First-principles data

We ran r2SCAN meta-GGA on BeSO4 (I-4) (at 600 K) and found that its 50% quantile of the κL-weighted phonon frequency distribution for a 100 nm grain size is 127 cm-1 and its 90% quantile of the κL-weighted phonon frequency distribution for a 100 nm grain size is 309 cm-1.

We ran rVV10 on trigonal Sn2Bi2STe4 (No. 164) (remark: without LO-TO splitting) and found that its highest Γ-point phonon frequency is 175 cm-1.